Computed values

MgScCl4 [#164] | HSE06 | calculated lowest direct bandgap 1.47 eV
Ba3BN3 [P212121], temperature: 900, bands: hse06, carriers: electrons, doping: 19 | AMSET without the carriers' screening of phonons (r2SCAN's bands fitted to HSE06's, with spin-orbit coupling) | μe (AMSET, 900 K) 7 cm² V⁻¹ s⁻¹ | AMSET electron mobility along the second-best axis at 900 K 7 cm² V⁻¹ s⁻¹ | polar optical phonon (POP) fraction of intrinsic electron scattering at 900 K 99 % | electron POP scattering rate at 900 K (undoped crystal) 514.6 per ps | AMSET carrier mobility at an n-type doping level of 10¹⁹ cm⁻³ and T = 900 K 7 cm² V⁻¹ s⁻¹ | electron conductivity σn at 900 K (10¹⁹ electrons/cm³, AMSET) 11 S/cm
RbLiBeH4 [#11] | r2SCAN | magnitude of CQ(Li) 0.090 MHz | highest zero-field quadrupole resonance frequency of the Li nuclei 0.047 MHz | main component Vzz of the EFG tensor at Be -0.193 ×10²¹ V/m² | (Vxx − Vyy)/Vzz at the Be site 0.94 | magnitude of CQ(Be) 0.247 MHz | highest zero-field quadrupole resonance frequency of the Be nuclei 0.141 MHz
BaPtCd2 (001) [#63], Cd termination above BaPt | r2SCAN | specific surface energy 0.7 J/m^2